Computed values

We ran DFT-HSE06 on BeSnTe4Tl2 in I-42m, No. 121 and found that its calculated direct band gap is 0.95 eV, its calculated band gap including spin-orbit coupling is 0.74 eV and its calculated minimum vertical band gap in the presence of SOC is 0.76 eV.
We ran DFT-r2SCAN on AlO12P2STa in Cc, No. 9 (remark: signs depend on the cell's orientation) and found that its d33 coefficient for second-harmonic generation is -2.06 pm/V, its d11 coefficient for second-harmonic generation is 1.52 pm/V, its d31 coefficient for second-harmonic generation is 1.33 pm/V, its d12 coefficient for second-harmonic generation is -1.15 pm/V, its d32 coefficient for second-harmonic generation is 0.80 pm/V and its d13 coefficient for second-harmonic generation is -0.55 pm/V.
We ran r2SCAN+rVV10 on HoLiSe3Sr in C2/m, No. 12 and found that its mean atomic volume is 25 A^3/atom.
We ran DFT-HSE06 on C6H2Br2ClF in P2_1/c, No. 14 and found that its calculated bandgap is 4.7 eV.
We ran DFT-r2SCAN on Au2InSn in Pmmn, No. 59 and found that its energy width ΔE of the hyperbolic window is 0.00 eV and its absorptive part ε2 of the interband dielectric function averaged from 800 to 2500 nm is 51.
We ran r2SCAN+U and HSE06 on BaF7GaMn in C2/c, No. 15 and found that its static dielectric constant ε0 is 12.
When Nb3S5Se in R3, No. 146 is calculated with rVV10, the mean atomic volume is 20 A^3/atom.
When Bi2Sr3 in R-3c, No. 167 is calculated with r2SCAN+rVV10, the calculated minimum vertical band gap in the presence of SOC is 0.65 eV.